With PET-OMat-S (machine-learned potential), we obtain for orthorhombic titanium molybdenum nitride (TiMoN2) (Amm2, orthorhombic) a unit cell volume of 158.0 Å³, a number of atoms in the cell of 16 and a volume per atom of 9.876 Å³.
Calculations on triclinic thallium silver lutetium chloride (Tl2AgLuCl6) (P-1, triclinic) with r²SCAN+rVV10 yield a unit cell volume (Z = 1) of 272.6 Å³.
Calculations on hexagonal AlGa2N2P (P63mc, hexagonal) with r²SCAN+rVV10 yield a unit cell volume (Z = 2) of 166.6 Å³ and a volume per atom of 13.89 Å³.
With HSE, we obtain for monoclinic Al3Cu2CoHfScLi (Pm, monoclinic) a unit cell volume (Z = 1) of 137.8 Å³.
With LDA, we obtain for monoclinic MgMnCl2Br2 (C2/m, monoclinic) a unit cell volume (Z = 2) of 268.7 Å³ and a volume per atom of 22.40 Å³.
With r²SCAN+rVV10, we obtain for monoclinic C14H8Mn2N2O10 (P21/c, monoclinic) a unit cell volume (72 atoms) of 742.3 Å³.
With GGA-PBEsol, we obtain for tetragonal Cs2PbCl6 (cesium hexachloroplumbate(IV)) (I4/mmm, tetragonal) a unit cell volume (18 atoms) of 562.6 Å³ and a volume per atom of 31.25 Å³.
Calculations on orthorhombic Ta-Co-Ir-Pt compound TaCoIrPt (Pmmm, orthorhombic) with r²SCAN yield a unit cell volume (4 atoms) of 57.24 Å³.
Calculations on Y2ZrAs3 (I4/mmm) with r²SCAN yield a unit cell volume of 276.0 Å³ and a number of formula units Z of 2.
Calculations on orthorhombic Hg3CdSe2Te2 (Cmm2, orthorhombic) with GGA-PBEsol yield a unit cell volume of 505.7 Å³ and a number of atoms in the cell of 16.
With GGA-PBE, we obtain for NiPtGeSi (Pm) a unit cell volume of 117.5 Å³ and a number of formula units Z of 2.
With r²SCAN+rVV10, we obtain for TiSn9O20 (C2/m) a unit cell volume (Z = 2) of 710.4 Å³.
With PET-OMAD-S (machine-learned potential), we obtain for tetragonal Ir-Pt compound Ir5Pt (P4/mmm, tetragonal) a unit cell volume (Z = 1) of 85.18 Å³ and a volume per atom of 14.20 Å³.
Calculations on trigonal Si5C3 (P3m1, trigonal) with GGA-PBE yield a unit cell volume of 99.01 Å³ and a number of atoms in the cell of 8.
Calculations on rhombohedral Zr-Mn compound Zr6Mn7 (R-3m, rhombohedral) with r²SCAN yield a unit cell volume (hexagonal axes, 39 atoms) of 607.6 Å³.
With r²SCAN, we obtain for tetragonal barium scandium protactinium oxide (Ba2ScPaO6) (P4/mmm, tetragonal) a unit cell volume of 158.1 Å³ and a number of atoms in the cell of 10.
With PBE0, we obtain for β-gallium(III) oxide a unit cell volume (20 atoms) of 210.4 Å³.
With GGA-PBEsol, we obtain for Ru2CoSn (Fm-3m) a unit cell volume of 228.4 Å³ and a number of atoms in the cell of 16.
With r²SCAN, we obtain for orthorhombic calcium silver gold arsenide (Ca2AgAuAs2) (Pmmn, orthorhombic) a unit cell volume (Z = 2) of 268.3 Å³ and a volume per atom of 22.36 Å³.
Calculations on Fe6SnGe (P4/mmm) with BEEF-vdW yield a unit cell volume of 105.0 Å³ and a number of formula units Z of 1.
Calculations on monoclinic Re-Ni-Ir compound ReNiIr (P21/m, monoclinic) with r²SCAN yield a unit cell volume (Z = 2) of 78.48 Å³.
Calculations on tetragonal Co-Pt-Zn compound CoPt4Zn (P4/mmm, tetragonal) with r²SCAN yield a unit cell volume of 85.58 Å³ and a number of atoms in the cell of 6.
With r²SCAN+D3(BJ), we obtain for ZrSeTe (P63mc) a unit cell volume (Z = 2) of 173.1 Å³.
With GGA-PBEsol, we obtain for Cu5NiO8 (R-3m) (remark: doubtful) a unit cell volume (hexagonal axes, 42 atoms) of 413.4 Å³ and a volume per atom of 9.843 Å³.
Calculations on monoclinic barium ruthenium oxide (Ba2Ru3O8) (C2/m, monoclinic) with r²SCAN yield a unit cell volume of 384.4 Å³ and a number of atoms in the cell of 26.
Calculations on trigonal scandium indium gallium nitride (Sc2InGa3N6) (P31m, trigonal) with GGA-PBEsol yield a unit cell volume of 155.9 Å³, a number of formula units Z of 1 and a volume per atom of 12.99 Å³.
Calculations on Cd4Te3Se (Pm-3m) with PET-OMat-S (machine-learned potential) yield a unit cell volume (8 atoms) of 220.9 Å³.
Calculations on monoclinic potassium aluminum telluride (KAlTe2) (C2/c, monoclinic) with GGA-PBEsol yield a unit cell volume of 568.3 Å³, a number of formula units Z of 4 and a volume per atom of 35.52 Å³.
Calculations on rhombohedral Ga2In3PSb4 (R3m, rhombohedral) with PET-OMAD-S (machine-learned potential) yield a unit cell volume (hexagonal axes) of 905.5 Å³ and a number of atoms in the cell of 30.
Calculations on tetragonal TaN (tantalum mononitride) (I41md, tetragonal) with HISS yield a unit cell volume of 84.64 Å³ and a number of atoms in the cell of 8.
Calculations on Rb2KIrO6 (Fm-3m) with r²SCAN yield a unit cell volume of 695.4 Å³ and a number of formula units Z of 4.
Calculations on Rb5AgP2 (P63/mmc) with r²SCAN+rVV10 yield a unit cell volume of 574.9 Å³, a number of atoms in the cell of 16 and a volume per atom of 35.93 Å³.